At the r2SCAN+rVV10 level, BSeF (#160) shows a largest phonon frequency in the Brillouin zone of 1285 cm-1, a zone-center wavenumber ν$_{LO}$ of the highest longitudinal mode of 1284 cm-1, an average phonon frequency of 393 cm-1, a T$_{D}$ derived from the average phonon frequency of 755 K, a largest phonon DOS gap of 458 cm-1 and a zero-point energy of 73.2 meV atom⁻¹.

At the r2SCAN meta-GGA level, Lu$_{2}$Mo$_{3}$O$_{12}$ (#15) shows a largest phonon frequency in the Brillouin zone of 959 cm-1, a zone-center wavenumber ν$_{LO}$ of the highest longitudinal mode of 959 cm-1, an average phonon frequency of 385 cm-1, a T$_{D}$ derived from the average phonon frequency of 739 K, a largest phonon DOS gap of 166 cm-1 and a zero-point energy of 71.6 meV atom⁻¹.

At the r2SCAN+rVV10 level, K2PtBr4 (P4/mmm) shows a largest phonon frequency in the Brillouin zone of 233 cm-1, a zone-center wavenumber ν$_{LO}$ of the highest longitudinal mode of 233 cm-1, an average phonon frequency of 112 cm-1, a T$_{D}$ derived from the average phonon frequency of 214 K, a largest phonon DOS gap of 29 cm-1 and a zero-point energy of 20.7 meV atom⁻¹.

At the r2SCAN meta-GGA level, eta-carbide W$_{4}$Ni$_{2}$C shows a largest phonon frequency in the Brillouin zone of 704 cm-1, an average phonon frequency of 240 cm-1, a T$_{D}$ derived from the average phonon frequency of 460 K, a largest phonon DOS gap of 336 cm-1, a zero-point energy of 44.6 meV atom⁻¹ and a c$_{v}$ at 298 K of 0.176 J/(g K).

According to r2SCAN meta-GGA, BaSi$_{6}$N$_{8}$ (#44) has a largest phonon frequency in the Brillouin zone of 1191 cm-1, a zone-center wavenumber ν$_{LO}$ of the highest longitudinal mode of 1191 cm-1, an average phonon frequency of 559 cm-1, a T$_{D}$ derived from the average phonon frequency of 1072 K, a largest phonon DOS gap of 53 cm-1 and a zero-point energy of 103.9 meV atom⁻¹.

According to r2SCAN meta-GGA, Na3ScCl6 (P21/c) has a largest phonon frequency in the Brillouin zone of 360 cm-1, a zone-center wavenumber ν$_{LO}$ of the highest longitudinal mode of 360 cm-1, an average phonon frequency of 153 cm-1, a T$_{D}$ derived from the average phonon frequency of 294 K, a largest phonon DOS gap of 32 cm-1 and a zero-point energy of 28.5 meV atom⁻¹.

According to r2SCAN meta-GGA, Cu$_{2}$MoO$_{5}$ (#12) has a largest phonon frequency in the Brillouin zone of 987 cm-1, a zone-center wavenumber ν$_{LO}$ of the highest longitudinal mode of 987 cm-1, an average phonon frequency of 353 cm-1, a T$_{D}$ derived from the average phonon frequency of 676 K, a largest phonon DOS gap of 196 cm-1 and a zero-point energy of 65.6 meV atom⁻¹.

At the r2SCAN meta-GGA level, LiLaO$_{2}$ (#14) shows a largest phonon frequency in the Brillouin zone of 653 cm-1, a zone-center wavenumber ν$_{LO}$ of the highest longitudinal mode of 653 cm-1, an average phonon frequency of 303 cm-1, a T$_{D}$ derived from the average phonon frequency of 581 K, a largest phonon DOS gap of 12 cm-1 and a zero-point energy of 56.3 meV atom⁻¹.

At the r2SCAN meta-GGA level, PrPS (#62) shows a largest phonon frequency in the Brillouin zone of 436 cm-1, an average phonon frequency of 207 cm-1, a T$_{D}$ derived from the average phonon frequency of 397 K, a largest phonon DOS gap of 53 cm-1, a zero-point energy of 38.5 meV atom⁻¹ and a c$_{v}$ at 298 K of 0.333 J/(g K).

At the r2SCAN meta-GGA level, hexagonal Ni$_{3}$Sn shows a largest phonon frequency in the Brillouin zone of 272 cm-1, an average phonon frequency of 175 cm-1, a T$_{D}$ derived from the average phonon frequency of 335 K, a largest phonon DOS gap of 0 cm-1, a zero-point energy of 32.5 meV atom⁻¹ and a c$_{v}$ at 298 K of 0.318 J/(g K).

According to r2SCAN meta-GGA, SrIr$_{2}$P$_{2}$ (#154) has a largest phonon frequency in the Brillouin zone of 510 cm-1, an average phonon frequency of 223 cm-1, a T$_{D}$ derived from the average phonon frequency of 427 K, a largest phonon DOS gap of 103 cm-1, a zero-point energy of 41.4 meV atom⁻¹ and a c$_{v}$ at 298 K of 0.207 J/(g K).

According to r2SCAN meta-GGA, LiIrF$_{6}$ (#148) has a largest phonon frequency in the Brillouin zone of 695 cm-1, an average phonon frequency of 301 cm-1, a T$_{D}$ derived from the average phonon frequency of 577 K, a largest phonon DOS gap of 125 cm-1, a zero-point energy of 56.0 meV atom⁻¹ and a c$_{v}$ at 298 K of 0.519 J/(g K).

According to r2SCAN meta-GGA, LaSiF$_{7}$ (#14) has a largest phonon frequency in the Brillouin zone of 842 cm-1, a zone-center wavenumber ν$_{LO}$ of the highest longitudinal mode of 842 cm-1, an average phonon frequency of 338 cm-1, a T$_{D}$ derived from the average phonon frequency of 649 K, a largest phonon DOS gap of 121 cm-1 and a zero-point energy of 62.9 meV atom⁻¹.

At the r2SCAN+rVV10 level, AgCuGa$_{2}$Te$_{2}$Se$_{2}$ (#5) shows a largest phonon frequency in the Brillouin zone of 243 cm-1, a zone-center wavenumber ν$_{LO}$ of the highest longitudinal mode of 243 cm-1, an average phonon frequency of 135 cm-1, a T$_{D}$ derived from the average phonon frequency of 258 K, a largest phonon DOS gap of 21 cm-1 and a zero-point energy of 25.0 meV atom⁻¹.

According to r2SCAN+U+rVV10, TlYVCl6 (P-31c) has a largest phonon frequency in the Brillouin zone of 317 cm-1.

According to r2SCAN meta-GGA, SrZnO$_{2}$ (#166) has a largest phonon frequency in the Brillouin zone of 852 cm-1, a zone-center wavenumber ν$_{LO}$ of the highest longitudinal mode of 852 cm-1, an average phonon frequency of 277 cm-1, a T$_{D}$ derived from the average phonon frequency of 531 K, a largest phonon DOS gap of 291 cm-1 and a zero-point energy of 51.4 meV atom⁻¹.

At the r2SCAN+rVV10 level, CsBiZnTe3 (Cmcm) shows a largest phonon frequency in the Brillouin zone of 188 cm-1, a zone-center wavenumber ν$_{LO}$ of the highest longitudinal mode of 188 cm-1, an average phonon frequency of 87 cm-1, a T$_{D}$ derived from the average phonon frequency of 168 K, a largest phonon DOS gap of 9 cm-1 and a zero-point energy of 16.3 meV atom⁻¹.

According to r2SCAN+U, pyr-FeF$_{3}$ has a largest phonon frequency in the Brillouin zone of 646 cm-1, a zone-center wavenumber ν$_{LO}$ of the highest longitudinal mode of 622 cm-1, an average phonon frequency of 294 cm-1, a T$_{D}$ derived from the average phonon frequency of 565 K, a largest phonon DOS gap of 98 cm-1 and a zero-point energy of 54.8 meV atom⁻¹.

At the r2SCAN meta-GGA level, C15 TaCr$_{2}$ shows a largest phonon frequency in the Brillouin zone of 416 cm-1, an average phonon frequency of 211 cm-1, a T$_{D}$ derived from the average phonon frequency of 404 K, a largest phonon DOS gap of 9 cm-1, a zero-point energy of 39.2 meV atom⁻¹ and a c$_{v}$ at 298 K of 0.239 J/(g K).

According to r2SCAN+rVV10, BaMnSe$_{3}$ (#15) (remark: has imaginary modes; may be too low, without LO-TO splitting) has a largest phonon frequency in the Brillouin zone of 275 cm-1.